Computed values

crystal; symmetry; experiment; functional; result
CsKAuSb; P21/m; -; r2SCAN+rVV10; "energy above hull (E_hull) 0.0 meV per atom; E_coh 2.69 eV/atom; mass density 5.56 g/cm3; spin-orbit-corrected formation energy per atom -0.601 eV/atom"
K2Sb4S7; C2/c; -; r2SCAN+rVV10; "energy above hull (E_hull) 0.0 meV per atom; E_coh 3.33 eV/atom; mass density 3.75 g/cm3; spin-orbit-corrected formation energy per atom -0.663 eV/atom"
palladium metaarsenate; P-31m; -; r2SCAN; "energy above hull (E_hull) 0.0 meV per atom; mass density 6.15 g/cm3"
Sr2AgF6; Cmce; -; r2SCAN; "energy above hull (E_hull) 3 meV per atom; E_coh 4.58 eV/atom; mass density 4.67 g/cm3"
TlAgHg2Cl6; C2/c; -; r2SCAN+rVV10; "energy above hull (E_hull) 29 meV per atom; E_coh 2.36 eV/atom; mass density 5.68 g/cm3; spin-orbit-corrected formation energy per atom -0.848 eV/atom"
Co2IO6; P2/m; -; r2SCAN+U; "energy above hull (E_hull) 25 meV per atom; mass density 5.49 g/cm3; spin-orbit-corrected formation energy per atom -0.796 eV/atom"
C8H8CdN4S2; C2/c; -; r2SCAN+rVV10; "energy above hull (E_hull) 189 meV per atom; E_coh 4.72 eV/atom; mass density 2.06 g/cm3"
Ag3CuI4; I-42m; -; r2SCAN+rVV10; "energy above hull (E_hull) 26 meV per atom; E_coh 2.66 eV/atom; mass density 5.73 g/cm3; spin-orbit-corrected formation energy per atom -0.209 eV/atom"
Bi2ZnVO6; Cm; -; r2SCAN+U; "energy above hull (E_hull) 28 meV per atom; mass density 7.74 g/cm3; spin-orbit-corrected formation energy per atom -1.697 eV/atom"
MgBeB14; Imma; -; r2SCAN; "energy above hull (E_hull) 0.0 meV per atom; E_coh 5.91 eV/atom; mass density 2.58 g/cm3"
Pb5(AsO4)3Cl; P63/m; density 7.28 g/cm³ (mimetesite, specific gravity); r2SCAN; "energy above hull (E_hull) 0.0 meV per atom; E_coh 4.24 eV/atom; mass density 7.25 g/cm3; spin-orbit-corrected formation energy per atom -1.392 eV/atom"
SrRuVO6; P3; -; r2SCAN; "energy above hull (E_hull) 63 meV per atom; E_coh 5.50 eV/atom; mass density 4.64 g/cm3"
C12H8N2O4S2; C2/c; -; r2SCAN+rVV10; "energy above hull (E_hull) 454 meV per atom; E_coh 4.98 eV/atom; mass density 1.68 g/cm3"
Ba2Ti4O9F2; C2/m; -; r2SCAN; "energy above hull (E_hull) 2 meV per atom; E_coh 6.47 eV/atom; mass density 4.97 g/cm3"
C14H11BrO2S; P21; -; r2SCAN+rVV10; "energy above hull (E_hull) 246 meV per atom; E_coh 5.04 eV/atom; mass density 1.78 g/cm3"
CaAgCoF6; Cc; -; r2SCAN+U; "energy above hull (E_hull) 69 meV per atom; mass density 4.14 g/cm3"
CrZr6I12; R-3; -; r2SCAN+rVV10; "energy above hull (E_hull) 1 meV per atom; E_coh 4.00 eV/atom; mass density 5.46 g/cm3; spin-orbit-corrected formation energy per atom -0.977 eV/atom"
Ba6SbP2I3; C2/m; -; r2SCAN+rVV10; "energy above hull (E_hull) 6 meV per atom; E_coh 3.99 eV/atom; mass density 4.61 g/cm3; spin-orbit-corrected formation energy per atom -1.685 eV/atom"
AgAsSe2; R-3; -; r2SCAN+rVV10; "energy above hull (E_hull) 0.0 meV per atom; E_coh 3.05 eV/atom; mass density 5.92 g/cm3"
FrK2Ag3Bi2; R-3m; -; r2SCAN+rVV10; "energy above hull (E_hull) 0.0 meV per atom; mass density 6.49 g/cm3; spin-orbit-corrected formation energy per atom -0.310 eV/atom"
AgVP2S6; P2/c; -; r2SCAN+rVV10; "energy above hull (E_hull) 0.0 meV per atom; E_coh 3.90 eV/atom; mass density 3.35 g/cm3"
C24H16Cl4Hg2N6; P-1; -; r2SCAN+rVV10; "energy above hull (E_hull) 281 meV per atom; E_coh 5.01 eV/atom; mass density 2.57 g/cm3; spin-orbit-corrected formation energy per atom -0.046 eV/atom"
Cs2Th(AsO4)2; I41/amd; -; r2SCAN; "energy above hull (E_hull) 0.0 meV per atom; E_coh 5.05 eV/atom; mass density 5.12 g/cm3; spin-orbit-corrected formation energy per atom -2.295 eV/atom"
Ra2SrPuO6; P21/c; -; r2SCAN; "energy above hull (E_hull) 0.0 meV per atom; E_coh 5.51 eV/atom; mass density 8.24 g/cm3; spin-orbit-corrected formation energy per atom -3.062 eV/atom"
CsFeS2; Immm; density 3.64 g/cm³ (X-ray density, X-ray diffraction); r2SCAN+rVV10; "energy above hull (E_hull) 0.0 meV per atom; E_coh 4.06 eV/atom; mass density 3.71 g/cm3"
Na3Sr2TcO6; C2/m; -; r2SCAN; "energy above hull (E_hull) 36 meV per atom; E_coh 4.66 eV/atom; mass density 4.34 g/cm3"
C17H18N2S2; P-1; -; r2SCAN+rVV10; "energy above hull (E_hull) 151 meV per atom; E_coh 4.88 eV/atom; mass density 1.37 g/cm3"
Tl2CuRhBr6; Fm-3m; -; r2SCAN+rVV10; "energy above hull (E_hull) 46 meV per atom; E_coh 2.99 eV/atom; mass density 6.68 g/cm3; spin-orbit-corrected formation energy per atom -0.598 eV/atom"
CoZrBr6; C2/c; -; r2SCAN+U+rVV10; "energy above hull (E_hull) 3 meV per atom; mass density 4.50 g/cm3"
Ag2MnSnTe4; I-42m; -; r2SCAN+rVV10; "energy above hull (E_hull) 44 meV per atom; E_coh 3.13 eV/atom; mass density 5.77 g/cm3; spin-orbit-corrected formation energy per atom -0.217 eV/atom"
Cs6RaCl8; Fm-3m; -; r2SCAN+rVV10; "energy above hull (E_hull) 71 meV per atom; E_coh 3.52 eV/atom; mass density 3.25 g/cm3; spin-orbit-corrected formation energy per atom -2.396 eV/atom"
Fe3O2(PO4)2; P21/c; -; r2SCAN+U; "energy above hull (E_hull) 59 meV per atom; mass density 3.76 g/cm3"